r2SCAN with HSE06 band edges gives interstitial silver in AgCu₂PSe₄ [I4̄2m, No. 121] (in the growth that favours it most) (remark: further charges may be stable) an E_form (E_F at midgap) of 1.24 eV.

r2SCAN with HSE06 band edges gives a bromine-on-oxygen antisite defect in BrMoNdO₄ [P1̄, No. 2] (site 2i at 0.19 0.43 0.7, in the growth that favours it most) (remark: further charges may be stable) an E_form (E_F at midgap) of 1.65 eV.

r2SCAN+rVV10 with HSE06 band edges predicts that a lanthanum-on-germanium antisite defect in GeLaSe₄Tl [Pbca, No. 61] (in the growth that favours it most) has an E_form (E_F at midgap) of 2.28 eV.

r2SCAN with HSE06 band edges predicts that an oxygen vacancy defect in kotoite (B₂Mg₃O₆) (site 8h at 0.2 0.7 0.36, in the growth that favours it most) has an E_form (E_F at midgap) of 2.13 eV.

r2SCAN with HSE06 band edges predicts that interstitial H in MgZn2N2 [P-3m1] (in the growth that favours it most) has an E_form (E_F at midgap) of 0.56 eV.

r2SCAN+rVV10 with HSE06 band edges predicts that F on Te's site in MgInAlTe4 [I-4] (in the growth that favours it most) (remark: further charges may be stable) has an E_form (E_F at midgap) of 1.88 eV.

r2SCAN with HSE06 band edges gives nitrogen incorporated on the oxygen sublattice in Ag₂F₂O₆Se₂Zr [Cmce, No. 64] (site 8f at 0 0.24 0.92, in equilibrium with the phases into which the crystal would decompose) an E_form (E_F at midgap) of 3.05 eV.

r2SCAN with HSE06 band edges predicts that sodium incorporated on the yttrium sublattice in cubic O₃Y₂ [Ia3̄, No. 206] (site 8a at 0 0 0, in the growth that favours it most) (remark: further charges may be stable) has an E_form (E_F at midgap) of 0.42 eV.

r2SCAN with HSE06 band edges gives P vacancy in CdSiAsP [Cc] (in the growth that favours it most) (remark: further charges may be stable) an E_form (E_F at midgap) of 2.15 eV.

r2SCAN with HSE06 band edges gives germanium incorporated on the antimony sublattice in Hf₂Pt₄Sb₄Zr [I4̄2m, No. 121] (site 4e at 0 0 0.27, in the growth that favours it most) an E_form (E_F at midgap) of 0.42 eV.

r2SCAN with HSE06 band edges predicts that erbium incorporated on the palladium sublattice in Pd₃Se₈Ta₂ [Pbam, No. 55] (site 4g at 0.14 0.28 0, in the growth that favours it most) has an E_form (E_F at midgap) of 1.64 eV.

r2SCAN with HSE06 band edges predicts that germanium incorporated on the boron sublattice in stillwellite-type BBaO₅P (in the growth that favours it most) (remark: further charges may be stable) has an E_form (E_F at midgap) of 1.96 eV.

r2SCAN with HSE06 band edges gives indium incorporated on the cadmium sublattice in rock-salt CdO (in the growth that favours it most) (remark: Its formation energy is below zero at every Fermi level, so either the crystal takes up this defect in bulk, or a competing phase that would limit it isn't listed) an E_form (E_F at midgap) of -1.69 eV.

r2SCAN with HSE06 band edges gives Cs vacancy in CsNO2 [P3121] (in equilibrium with the phases into which the crystal would decompose) (remark: further charges may be stable) an E_form (E_F at midgap) of 2.13 eV.

r2SCAN with HSE06 band edges predicts that germanium incorporated on the gallium sublattice in rhombohedral F₃Ga (in the growth that favours it most) has an E_form (E_F at midgap) of -1.34 eV.

r2SCAN+rVV10 with HSE06 band edges gives nitrogen incorporated on the tellurium sublattice in ordered Hg₀.₅Cd₀.₅Te [P4̄m2, No. 115] (in the growth that favours it most) an E_form (E_F at midgap) of 3.82 eV.